First-principles data

Crystal & Space group & Case & Method & Remark & Result \\
\hline
CaAu$_2$SnS$_4$ & I222 & hole carriers & r²SCAN+SOC & - & highest power factor over relaxation time (300 K) 4.1 ×10¹⁰ W/(m K² s); highest power factor over relaxation time (600 K) 11 ×10¹⁰ W/(m K² s); highest power factor over relaxation time (900 K) 18 ×10¹⁰ W/(m K² s) \\
AgH$_3$C$_5$O$_3$S & P-1 & electron transport & HSE06+SOC & The electrons are so heavy that they may hop rather than move in bands, which the calculation assumes & highest power factor over relaxation time (300 K) 4.4 ×10¹⁰ W/(m K² s); highest power factor over relaxation time (600 K) 3.6 ×10¹⁰ W/(m K² s); highest power factor over relaxation time (900 K) 2.7 ×10¹⁰ W/(m K² s) \\
CdP4 & P21/c & electrons & r²SCAN+SOC & The undoped crystal's own electrons and holes change the coefficient by 10 μV/K or more up to 10¹⁸ per cm³ at 600 K and up to 10¹⁹ at 900 K, and the second set's often at heavier doping and lower temperature too. Those values hang on the gap, and on giving electrons and holes the same relaxation time. r2SCAN usually makes a gap too narrow. HSE06 gives these bands a gap of 1.03 eV & highest power factor over relaxation time (with a coefficient of at least 100 microvolt per K, 300 K) 8.0 ×10¹⁰ W/(m K² s) \\
Ga2TeSe2 & Cc & electrons & r²SCAN+SOC & - & highest power factor over relaxation time (300 K) 17 ×10¹⁰ W/(m K² s); highest power factor over relaxation time (600 K) 44 ×10¹⁰ W/(m K² s); highest power factor over relaxation time (900 K) 68 ×10¹⁰ W/(m K² s) \\
BaTe2 & I4/mcm & electrons & HSE06+SOC & - & highest power factor over relaxation time (with a coefficient of at least 100 microvolt per K, 300 K) 25 ×10¹⁰ W/(m K² s) \\
Ba2GaGeN & P21/m & electrons & r²SCAN+SOC & The undoped crystal's own electrons and holes change the coefficient by 10 μV/K or more up to 10¹⁹ per cm³ at 300 K, up to 10²⁰ at 600 K and up to 10²⁰ at 900 K, and the second set's often at heavier doping and lower temperature too. Those values, of which some even have their sign reversed, hang on the gap, and on giving electrons and holes the same relaxation time. r2SCAN usually makes a gap too narrow. HSE06 gives these bands a gap of 0.37 eV & highest power factor over relaxation time (300 K) 8.1 ×10¹⁰ W/(m K² s); highest power factor over relaxation time (600 K) 20 ×10¹⁰ W/(m K² s); highest power factor over relaxation time (900 K) 32 ×10¹⁰ W/(m K² s) \\
Bi2OSe2 & P4/nmm & holes & HSE06+SOC & - & highest power factor over relaxation time (with a coefficient of at least 100 microvolt per K, 300 K) 13 ×10¹⁰ W/(m K² s); highest power factor over relaxation time (with a coefficient of at least 100 microvolt per K, 600 K) 25 ×10¹⁰ W/(m K² s) \\
Cs(NH$_3$)NH$_2$ & Pnma & electron transport & HSE06+SOC & - & highest power factor over relaxation time (300 K) 2.7 ×10¹⁰ W/(m K² s); highest power factor over relaxation time (600 K) 7.4 ×10¹⁰ W/(m K² s); highest power factor over relaxation time (900 K) 14 ×10¹⁰ W/(m K² s) \\
Ca$_2$Bi$_2$Se$_5$ & P-3m1 & electron transport & r²SCAN+SOC & The undoped crystal's own electrons and holes change the coefficient by 10 μV/K or more up to 10¹⁸ per cm³ at 600 K and up to 10¹⁹ at 900 K, and the second set's often at heavier doping and lower temperature too. Those values hang on the gap, and on giving electrons and holes the same relaxation time. r2SCAN usually makes a gap too narrow. HSE06 gives these bands a gap of 0.72 eV & highest power factor over relaxation time (300 K) 2.1 ×10¹⁰ W/(m K² s); highest power factor over relaxation time (600 K) 6.6 ×10¹⁰ W/(m K² s); highest power factor over relaxation time (900 K) 12 ×10¹⁰ W/(m K² s) \\
HfZrTiPd$_4$As$_4$ & Pm & hole carriers & r²SCAN+SOC & The undoped crystal's own electrons and holes change the coefficient by 10 μV/K or more up to 10²⁰ per cm³ at 300 K, up to 10²¹ at 600 K and up to 10²¹ at 900 K, and the second set's often at heavier doping and lower temperature too. Those values hang on the overlap, and on giving electrons and holes the same relaxation time. r2SCAN can close a real gap. HSE06 gives these bands no gap & highest power factor over relaxation time (300 K) 4.4 ×10¹⁰ W/(m K² s); highest power factor over relaxation time (600 K) 7.5 ×10¹⁰ W/(m K² s); highest power factor over relaxation time (900 K) 9.8 ×10¹⁰ W/(m K² s) \\
Ti$_2$Sn & P6$_3$/mmc & hole carriers & r²SCAN+SOC & The undoped crystal's own electrons and holes change the coefficient by 10 μV/K or more up to 10²¹ per cm³ at 300 K, up to 10²¹ at 600 K and up to 10²¹ at 900 K, and the second set's often at heavier doping and lower temperature too. Those values hang on the overlap, and on giving electrons and holes the same relaxation time. HSE06 gives these bands no gap & highest power factor over relaxation time (300 K) 21 ×10¹⁰ W/(m K² s); highest power factor over relaxation time (600 K) 21 ×10¹⁰ W/(m K² s); highest power factor over relaxation time (900 K) 10 ×10¹⁰ W/(m K² s) \\
Pb3Mg3(TeO6)(PO4)2 & P321 & holes & HSE06+SOC & - & highest power factor over relaxation time (300 K) 7.8 ×10¹⁰ W/(m K² s); highest power factor over relaxation time (600 K) 12 ×10¹⁰ W/(m K² s); highest power factor over relaxation time (900 K) 13 ×10¹⁰ W/(m K² s) \\